First-principles data

formula & symmetry & theory & result \\
\hline
ScMgRh2 & P4/mmm & DFT (r2SCAN) & nearest-neighbour Mg–Rh distance 2.72 Å; nearest-neighbour Sc–Rh distance 2.72 Å \\
Fe$_{2}$TaGe & Fm-3m, #225 & DFT (r2SCAN) & nearest-neighbour Fe–Ge distance 2.57 Å; nearest-neighbour Fe–Ta distance 2.57 Å \\
BiMn3O8 & P4332 & r2SCAN+U & nearest-neighbour Mn–O distance 1.89 Å; nearest-neighbour Bi–O distance 2.29 Å \\
V$_{2}$RhIr & Cmmm, #65 & DFT (r2SCAN) & nearest-neighbour V–Ir distance 2.65 Å; nearest-neighbour V–Rh distance 2.65 Å \\
Y5In2Ga2 & Cmce & DFT (r2SCAN) & Ga–Ga nearest-neighbor distance 2.59 Å; nearest-neighbour Y–Ga distance 3.03 Å; nearest-neighbour Y–In distance 3.13 Å \\
V$_{4}$CoGaC$_{2}$ & P-6m2, #187 & DFT (r2SCAN) & nearest-neighbour V–C distance 2.01 Å; nearest-neighbour V–Co distance 2.55 Å; nearest-neighbour V–Ga distance 2.68 Å \\
C$_{20}$H$_{20}$Cl$_{2}$CoN$_{4}$O$_{10}$ & P-1, #2 & r2SCAN+rVV10 & nearest-neighbour H–O distance 0.97 Å; nearest-neighbour H–C distance 1.08 Å; nearest-neighbour N–C distance 1.34 Å; C–C nearest-neighbor distance 1.38 Å; nearest-neighbour O–Cl distance 1.44 Å; nearest-neighbour Co–O distance 2.01 Å \\
Ba$_{2}$Sr$_{2}$Bi$_{2}$S & I4/mmm, #139 & r2SCAN+rVV10 & nearest-neighbour Sr–S distance 2.76 Å; nearest-neighbour Ba–S distance 3.20 Å; nearest-neighbour Ba–Bi distance 3.56 Å \\
LaCoRu & Imma, #74 & DFT (r2SCAN) & nearest-neighbour Co–Ru distance 2.63 Å; nearest-neighbour La–Ru distance 2.84 Å \\
Sc4In3Sn & Pmma & DFT (r2SCAN) & nearest-neighbour Sc–In distance 3.09 Å; nearest-neighbour Sc–Sn distance 3.14 Å \\
CaCu5-type GdFe$_{5}$ & P6/mmm, #191 & DFT (r2SCAN) & Fe–Fe nearest-neighbor distance 2.47 Å; nearest-neighbour Gd–Fe distance 2.98 Å \\
NaNpGeO$_{5}$ & C2/c, #15 & r2SCAN+U & nearest-neighbour Ge–O distance 1.75 Å; nearest-neighbour Np–O distance 2.08 Å; nearest-neighbour Na–O distance 2.37 Å \\
MnGeO & P1, #1 & DFT (r2SCAN) & nearest-neighbour Mn–O distance 1.88 Å; nearest-neighbour Ge–O distance 1.93 Å; nearest-neighbour Mn–Ge distance 2.60 Å \\
C$_{16}$H$_{28}$N$_{10}$NiO$_{10}$ & P-1, #2 & r2SCAN+rVV10 & nearest-neighbour O–H distance 0.97 Å; nearest-neighbour C–H distance 1.08 Å; nearest-neighbour C–O distance 1.25 Å; N–N nearest-neighbor distance 1.31 Å; nearest-neighbour C–N distance 1.33 Å; nearest-neighbour Ni–O distance 2.06 Å \\
K$_{2}$NaCrH$_{6}$ & Fm-3m, #225 & DFT (r2SCAN) & nearest-neighbour Cr–H distance 1.75 Å; nearest-neighbour Na–H distance 2.30 Å; nearest-neighbour K–H distance 2.88 Å \\
K$_{2}$UZr$_{2}$S$_{6}$ & C2/m, #12 & r2SCAN+rVV10 & nearest-neighbour Zr–S distance 2.61 Å; nearest-neighbour U–S distance 2.74 Å; nearest-neighbour K–S distance 3.10 Å \\
CaRhB$_{4}$ & Cmmm, #65 & DFT (r2SCAN) & B–B nearest-neighbor distance 1.70 Å; nearest-neighbour Rh–B distance 2.24 Å; nearest-neighbour Ca–B distance 2.64 Å \\
CaNH & Pnma & DFT (r2SCAN) & nearest-neighbour N–H distance 1.03 Å; nearest-neighbour Ca–N distance 2.30 Å \\
Ca$_{4}$Al$_{6}$WO$_{16}$ & I-43m, #217 & DFT (r2SCAN) & nearest-neighbour Al–O distance 1.74 Å; nearest-neighbour W–O distance 1.77 Å; nearest-neighbour Ca–O distance 2.28 Å \\
SnSbTe$_{4}$ & C2/m, #12 & r2SCAN+rVV10 & nearest-neighbour Sn–Te distance 3.00 Å; nearest-neighbour Sb–Te distance 3.03 Å \\
Rb$_{2}$KInCl$_{6}$ & P2$_{1}$/c, #14 & r2SCAN+rVV10 & nearest-neighbour In–Cl distance 2.52 Å; nearest-neighbour K–Cl distance 2.98 Å; nearest-neighbour Rb–Cl distance 3.26 Å \\
YAg6Ga2 & P4/mmm & DFT (r2SCAN) & Ga–Ga nearest-neighbor distance 2.39 Å; nearest-neighbour Ag–Ga distance 2.61 Å; Ag–Ag nearest-neighbor distance 2.90 Å; nearest-neighbour Y–Ga distance 3.19 Å \\
C$_{6}$H$_{6}$N$_{2}$O$_{3}$ & P-1, #2 & r2SCAN+rVV10 & nearest-neighbour H–N distance 1.03 Å; nearest-neighbour C–H distance 1.08 Å; nearest-neighbour C–O distance 1.21 Å; C–C nearest-neighbor distance 1.33 Å; nearest-neighbour C–N distance 1.37 Å \\
BiGaO3 & P21/c & DFT (r2SCAN) & nearest-neighbour Ga–O distance 1.88 Å; nearest-neighbour Bi–O distance 2.16 Å \\
C$_{6}$H$_{15}$N$_{3}$OP$_{2}$ & P-3, #147 & r2SCAN+rVV10 & nearest-neighbour C–H distance 1.09 Å; nearest-neighbour C–N distance 1.46 Å; nearest-neighbour P–O distance 1.49 Å; nearest-neighbour P–N distance 1.71 Å \\
TlIn$_{5}$Se$_{7}$ & P2$_{1}$/m, #11 & r2SCAN+rVV10 & nearest-neighbour In–Se distance 2.65 Å; nearest-neighbour Tl–Se distance 3.19 Å \\
Ba$_{4}$UN$_{4}$ & C2/m, #12 & r2SCAN+rVV10 & nearest-neighbour U–N distance 2.02 Å; nearest-neighbour Ba–N distance 2.61 Å \\
Ti$_{3}$Si$_{2}$ & P4/mbm, #127 & DFT (r2SCAN) & Si–Si nearest-neighbor distance 2.39 Å; nearest-neighbour Ti–Si distance 2.55 Å \\
Na(H$_{2}$SeO$_{3}$)(HSeO$_{3}$) & Pc, #7 & DFT (r2SCAN) & nearest-neighbour H–O distance 0.99 Å; nearest-neighbour Se–O distance 1.65 Å; nearest-neighbour Na–O distance 2.31 Å \\
KHgF$_{4}$ & I4/mcm, #140 & DFT (r2SCAN) & nearest-neighbour Hg–F distance 2.05 Å; nearest-neighbour K–F distance 2.67 Å \\
NbVAu & Cm, #8 & DFT (r2SCAN) & nearest-neighbour Nb–V distance 2.66 Å; nearest-neighbour V–Au distance 2.73 Å \\
Pt$_{6}$AuZn & P4/mmm, #123 & DFT (r2SCAN) & Pt–Pt nearest-neighbor distance 2.74 Å; nearest-neighbour Pt–Zn distance 2.74 Å; nearest-neighbour Pt–Au distance 2.78 Å \\